Simulation summary

When quadruple perovskite CaCu3Mn4O12 (Im-3) (at 300 K) is calculated with r²SCAN+U, the isotopically pure lattice thermal conductivity is 18 W/(m K), the isochoric heat capacity is 3.32 MJ/(m³ K), the heat capacity weighted anharmonic linewidth percent of frequency is 1.0 and the cubic forces at classical thermal displacements percent of harmonic is 15.